Simulation summary

Crystal; Space group; experiment; Theory; Result
chalcopyrite lithium gallium ditelluride; I-42d, No. 122; -; DFT-r2SCAN; "rigidity modulus 15 GPa; Young's modulus E 37 GPa"
CaF2-type platinum dialuminide; -; -; DFT-r2SCAN; "rigidity modulus 44.3 GPa; Young's modulus E 121 GPa"
scandium monosilicate (Sc2SiO5); P-1, No. 2; -; DFT-r2SCAN; "rigidity modulus 79 GPa; Young's modulus E 200 GPa"
Li2BaSiS4; I-42m; -; r2SCAN+rVV10; "rigidity modulus 25 GPa; Young's modulus E 63 GPa"
Ca8Al3; P-1, No. 2; -; DFT-r2SCAN; "rigidity modulus 20.0 GPa; Young's modulus E 48.4 GPa; Poisson coefficient 0.21; mass per unit volume 1.89 g/cm^3; bulk modulus of elasticity 27.9 GPa; universal elastic anisotropy index 0.17"
Sc2BiSe; P-6m2; -; r2SCAN+rVV10; "rigidity modulus 45 GPa; Young's modulus E 111 GPa"
YCuC; C2/m, No. 12; -; DFT-r2SCAN; "rigidity modulus 37.8 GPa; Young's modulus E 101 GPa; Poisson coefficient 0.34; mass per unit volume 5.95 g/cm^3; bulk modulus of elasticity 96.0 GPa; universal elastic anisotropy index 2.2"
BiTeSe4; P2/m, No. 10; -; r2SCAN+rVV10; "rigidity modulus 11.2 GPa; Young's modulus E 30.5 GPa; Poisson coefficient 0.36; mass per unit volume 6.53 g/cm^3; bulk modulus of elasticity 33.6 GPa; universal elastic anisotropy index 3.4"
Ba2SrCaTe4; P2/m, No. 10; -; r2SCAN+rVV10; "rigidity modulus 21.1 GPa; Young's modulus E 52.8 GPa; Poisson coefficient 0.25; mass per unit volume 4.90 g/cm^3; bulk modulus of elasticity 35.4 GPa; universal elastic anisotropy index 1.1"
Ca4HfN4; P-1, No. 2; -; DFT-r2SCAN; "rigidity modulus 44.5 GPa; Young's modulus E 115 GPa; Poisson coefficient 0.30; mass per unit volume 4.34 g/cm^3; bulk modulus of elasticity 94.0 GPa; universal elastic anisotropy index 0.70"
LaNi4Au; P-6m2; -; DFT-r2SCAN; "rigidity modulus 51.6 GPa; Young's modulus E 138 GPa; Poisson coefficient 0.34; mass per unit volume 10.2 g/cm^3; bulk modulus of elasticity 139 GPa; universal elastic anisotropy index 0.24"
RhPdAs; P4/nmm, No. 129; -; DFT-r2SCAN; "rigidity modulus 43 GPa; Young's modulus E 119 GPa"
Tl9NdTe6; I4/m; -; r2SCAN+rVV10; "rigidity modulus 16 GPa; Young's modulus E 41 GPa"
BaAu4In2; I4/mmm, No. 139; -; DFT-r2SCAN; "rigidity modulus 18.6 GPa; Young's modulus E 51.5 GPa; Poisson coefficient 0.38; mass per unit volume 12.2 g/cm^3; bulk modulus of elasticity 73.6 GPa; universal elastic anisotropy index 1.6"
Sn(OH)Br; C2/m, No. 12; -; r2SCAN+rVV10; "rigidity modulus 9 GPa; Young's modulus E 23 GPa"
CaMnFeGe2; P4/nmm; -; DFT-r2SCAN; "rigidity modulus 48 GPa; Young's modulus E 119 GPa"
dizinc titanate (Zn2TiO4); Imma, No. 74; -; DFT-r2SCAN; "rigidity modulus 65 GPa; Young's modulus E 174 GPa"
silicon(IV) oxide (SiO2); R-3, No. 148; "SiO2 (amorphous): Young's modulus = 73 GPa (bulk), Poisson's ratio = 0.17 (glass); SiO2 (amorphous, fused quartz): shear modulus = 31.2 GPa (298 K); SiO2 (amorphous, fused silica): bulk modulus = 36.6 GPa; SiO2 (phase not stated): density = 2.66 g/cm³ (298 K)"; DFT-r2SCAN; "rigidity modulus 13.2 GPa; Young's modulus E 28.8 GPa; Poisson coefficient 0.09; mass per unit volume 1.86 g/cm^3; bulk modulus of elasticity 6.8 GPa; universal elastic anisotropy index 4.8"
Zr3ON; R-3, No. 148; -; DFT-r2SCAN; "rigidity modulus 111 GPa; Young's modulus E 281 GPa; Poisson coefficient 0.26; mass per unit volume 6.99 g/cm^3; bulk modulus of elasticity 194 GPa; universal elastic anisotropy index 0.06"
Bi17W3O34; P1; -; r2SCAN+U; "rigidity modulus 28.4 GPa; Young's modulus E 71.7 GPa; Poisson coefficient 0.26; mass per unit volume 8.83 g/cm^3; bulk modulus of elasticity 49.2 GPa; universal elastic anisotropy index 0.47"
NaAgZnGeO4; I-4, No. 82; -; DFT-r2SCAN; "rigidity modulus 25 GPa; Young's modulus E 68 GPa"
Li2CrCl4; C2/c, No. 15; -; r2SCAN+U; "rigidity modulus 12.3 GPa; Young's modulus E 32.3 GPa; Poisson coefficient 0.31; mass per unit volume 2.40 g/cm^3; bulk modulus of elasticity 28.7 GPa; universal elastic anisotropy index 0.83"
Sc4NiRh; I422; -; DFT-r2SCAN; "rigidity modulus 15 GPa; Young's modulus E 43 GPa"
Y2CoRhAl4; Amm2, No. 38; -; DFT-r2SCAN; "rigidity modulus 48.5 GPa; Young's modulus E 124 GPa; Poisson coefficient 0.28; mass per unit volume 5.09 g/cm^3; bulk modulus of elasticity 92.0 GPa; universal elastic anisotropy index 0.87"